DFT results

SrFeF5 (P21/c), (001) surface, ending in F over F and F
functional: r²SCAN+U
sphere-integrated magnetic moment of the topmost iron atoms: 3.91 μB

Ba3O4Sr (Cmmm, no. 65), (130) surface plane, terminated by half a plane of Ba, with O beneath, from the bulk band edges
functional: hybrid DFT (HSE06)
surface electron affinity χ: -0.26 eV

GeNiTe4 (P2/m, no. 10)
functional: r²SCAN+rVV10
n(Ni 3d) per atom summed over filled states: 8.8
nickel 3d band centre (filled states only, Fermi level at zero): -2.54 eV
n(Ge 4s) per atom summed over filled states: 1.6
germanium 4s band centre (filled states only, Fermi level at zero): -8.57 eV
n(Ge 4p) per atom summed over filled states: 2.5
n(Te 5s) per atom summed over filled states: 1.9

Ag2PtSc (P4/mmm, no. 123), at 10 GPa
functional: DFT (r2SCAN)
wavenumber of the lowest-lying optical phonon at the Brillouin zone centre (negative if imaginary): 99.44 cm⁻¹

AlBiS (Cmc2_1, no. 36), -2% biaxial strain in the (001) plane
functional: DFT (r2SCAN)
remark: doubtful
energy relative to the unstrained structure: 6.576 meV atom⁻¹

Y3Rh8In (R3m)
functional: DFT (r2SCAN)
hyperbolic window width: 0.00 eV
mean imaginary dielectric constant ε₂ due to interband transitions at wavelengths of 800 to 2500 nm: 58

AgLa3S7Sn (P6_3, no. 173), p-type conduction
functional: r²SCAN + spin-orbit coupling
thermopower at 900 K for a doping level of 1e+18 cm⁻³: 723 μV K⁻¹
thermopower at 900 K for a doping level of 1e+19 cm⁻³: 525 μV K⁻¹
thermopower at 900 K for a doping level of 1e+20 cm⁻³: 327 μV K⁻¹
thermopower at 900 K for a doping level of 1e+21 cm⁻³: 136 μV K⁻¹

As3Sn (Pmm2, no. 25)
functional: DFT (PBEsol)
remark: doubtful
mean Fermi speed: 5.851 10⁵ m/s

Br5Hg2Rb (P2_1/m, no. 11)
functional: r²SCAN+rVV10
Hg–Br nearest-neighbor distance: 2.46 Å
Rb–Br nearest-neighbor distance: 3.56 Å

CoLa4Ni2 (C2/m, no. 12)
functional: DFT (r2SCAN)
La 5d PDOS at EF (states/eV/La atom): 0.69
La 4f PDOS at EF (states/eV/La atom): 0.071
Co 3d PDOS at EF (states/eV/Co atom): 0.49
Ni 3d PDOS at EF (states/eV/Ni atom): 0.19

BaLa8Co4 (I4/m)
functional: DFT (r2SCAN)
remark: metallic, and in good metals electrons carry most of the heat
bulk-to-shear modulus ratio: 2.96
longitudinal wave speed cL: 2.67 km/s
vt: 1.29 km/s
mean sound velocity vm: 1.45 km/s
Debye temperature: 136 K
minimum phonon thermal conductivity: 0.29 W/(m·K)

CrTi2F9 (C2)
functional: r²SCAN+U and HSE06
high-frequency dielectric constant: 2.28
ε_ionic: 3.53
refraction index: 1.51
birefringence Δn: 0.017
electronic zero-frequency reflectivity R(0): 0.041
optical polarizability: 12.7 Å³ per formula unit

B2GeMn2Rh5 (P4/mbm, no. 127)
functional: DFT (r2SCAN)
volume: 12.5 A^3/atom

Al3Au4Ba3Cd (Cm, no. 8)
functional: DFT (PBEsol)
density: 8.674 g/cc
mean NN distance: 2.872 Å
cell parameter a: 17.07 Å
lattice parameter b: 4.510 Å
length of lattice vector c: 7.783 Å
β (conventional cell): 117.1 degrees

amorphous indium-germanium-antimony-tellurium (15 at.% In, 23 at.% Ge, 24 at.% Sb and 38 at.% Te)
functional: r²SCAN+rVV10
remark: a learned potential made the glass
density: 5.87 g/cc

B6O16Si2Sr3 (P-1, no. 2)
functional: DFT (r2SCAN)
bulk-to-shear modulus ratio: 1.69
longitudinal wave speed cL: 6.75 km/s
vt: 3.89 km/s
mean sound velocity vm: 4.32 km/s
Debye temperature: 585 K
minimum phonon thermal conductivity: 1.7 W/(m·K)